First-principles data

| crystal | theory | remark | theoretical gap with tail states [eV] |
|---|---|---|---|
| 83SiO₂·17Ta₂O₅ glass | r2SCAN | a learned potential made the glass | 4.180 |